DFT results

r2SCAN run on La2 Pd5 Zn1 in I4mm finished: E_hull = 100 meV per atom, cohesive energy = 4.46 eV atom⁻¹, electronic DOS g(EF) = 0.59 per eV per atom, unenhanced Sommerfeld coefficient γ = 11.12 mJ/(mol K²), crystal density = 9.01 g/cm³
r2SCAN+rVV10 run on Sr3CaRh in C2221 finished: E_hull = 31 meV per atom, cohesive energy = 2.93 eV atom⁻¹, electronic DOS g(EF) = 0.64 per eV per atom, unenhanced Sommerfeld coefficient γ = 7.55 mJ/(mol K²), crystal density = 3.26 g/cm³
r2SCAN+U run on CaFe2O4-type NaTi2O4 finished: E_hull = 7 meV per atom, electronic DOS g(EF) = 0.15 per eV per atom, unenhanced Sommerfeld coefficient γ = 2.52 mJ/(mol K²), crystal density = 4.12 g/cm³
r2SCAN run on Ni9 Y1 Zr2 in P4/mmm finished: E_hull = 75 meV per atom, cohesive energy = 5.12 eV atom⁻¹, electronic DOS g(EF) = 0.25 per eV per atom, unenhanced Sommerfeld coefficient γ = 7.1 mJ/(mol K²), crystal density = 8.40 g/cm³
r2SCAN run on TlCrOsO6 in P312 finished: E_hull = 94 meV per atom, cohesive energy = 4.78 eV atom⁻¹, electronic DOS g(EF) = 0.33 per eV per atom, unenhanced Sommerfeld coefficient γ = 6.93 mJ/(mol K²), crystal density = 8.40 g/cm³, formation energy E_f calculated with spin–orbit coupling (SOC) = -1.353 eV atom⁻¹
r2SCAN run on Ba2 Pt4 Sc1 Sn3 in P-4m2 finished: E_hull = 79 meV per atom, cohesive energy = 4.98 eV atom⁻¹, electronic DOS g(EF) = 0.49 per eV per atom, unenhanced Sommerfeld coefficient γ = 11.5 mJ/(mol K²), crystal density = 10.01 g/cm³, formation energy E_f calculated with spin–orbit coupling (SOC) = -0.892 eV atom⁻¹
r2SCAN run on Mo15 S19 in P63/m finished: E_hull = 73 meV per atom, cohesive energy = 4.88 eV atom⁻¹, electronic DOS g(EF) = 0.52 per eV per atom, unenhanced Sommerfeld coefficient γ = 42.2 mJ/(mol K²), crystal density = 4.81 g/cm³
r2SCAN run on Fe8 Sc3 Zr1 in R3m finished: E_hull = 0.0 meV per atom, cohesive energy = 4.78 eV atom⁻¹, electronic DOS g(EF) = 0.28 per eV per atom, unenhanced Sommerfeld coefficient γ = 7.9 mJ/(mol K²), crystal density = 6.36 g/cm³
r2SCAN run on Ca2 Ge4 Ni3 Pt1 in P-4m2 finished: E_hull = 18 meV per atom, cohesive energy = 4.54 eV atom⁻¹, electronic DOS g(EF) = 0.43 per eV per atom, unenhanced Sommerfeld coefficient γ = 10.1 mJ/(mol K²), crystal density = 7.41 g/cm³
r2SCAN run on Mg1 Pd4 Sc2 Sn1 in R-3m finished: E_hull = 0.0 meV per atom, cohesive energy = 4.54 eV atom⁻¹, electronic DOS g(EF) = 0.37 per eV per atom, unenhanced Sommerfeld coefficient γ = 6.88 mJ/(mol K²), crystal density = 7.97 g/cm³, formation energy E_f calculated with spin–orbit coupling (SOC) = -0.863 eV atom⁻¹
r2SCAN run on Ga1 Mn5 V4 in P4/mmm finished: E_hull = 16 meV per atom, cohesive energy = 4.01 eV atom⁻¹, electronic DOS g(EF) = 0.35 per eV per atom, unenhanced Sommerfeld coefficient γ = 8.2 mJ/(mol K²), crystal density = 6.65 g/cm³
r2SCAN+rVV10 run on Cs1 Cu1 S4 U1 in P21/m finished: E_hull = 61 meV per atom, cohesive energy = 4.55 eV atom⁻¹, electronic DOS g(EF) = 0.27 per eV per atom, unenhanced Sommerfeld coefficient γ = 4.41 mJ/(mol K²), crystal density = 5.57 g/cm³, formation energy E_f calculated with spin–orbit coupling (SOC) = -1.243 eV atom⁻¹
r2SCAN run on Ca2 Ga4 Ir3 Mg1 in P-4m2 finished: E_hull = 62 meV per atom, cohesive energy = 4.44 eV atom⁻¹, electronic DOS g(EF) = 0.44 per eV per atom, unenhanced Sommerfeld coefficient γ = 10.3 mJ/(mol K²), crystal density = 8.54 g/cm³, formation energy E_f calculated with spin–orbit coupling (SOC) = -0.569 eV atom⁻¹
r2SCAN run on Ti4 V1 Zn1 in C2/m finished: E_hull = 17 meV per atom, cohesive energy = 4.22 eV atom⁻¹, electronic DOS g(EF) = 0.71 per eV per atom, unenhanced Sommerfeld coefficient γ = 10.08 mJ/(mol K²), crystal density = 5.22 g/cm³
r2SCAN run on Ba1 Ga1 In1 in P4/nmm finished: E_hull = 76 meV per atom, cohesive energy = 2.97 eV atom⁻¹, electronic DOS g(EF) = 0.15 per eV per atom, unenhanced Sommerfeld coefficient γ = 1.05 mJ/(mol K²), crystal density = 5.79 g/cm³
r2SCAN run on Ge1 Rh5 Sc6 in Immm finished: E_hull = 71 meV per atom, cohesive energy = 5.58 eV atom⁻¹, electronic DOS g(EF) = 0.37 per eV per atom, unenhanced Sommerfeld coefficient γ = 10.6 mJ/(mol K²), crystal density = 7.00 g/cm³